Calculated properties

With r2SCAN, we obtain for Ba$_{2}$Ga$_{2}$O$_{5}$ in C2/m, monoclinic an average nearest-neighbor distance at the 5-coordinate Ga site of 1.951 Å.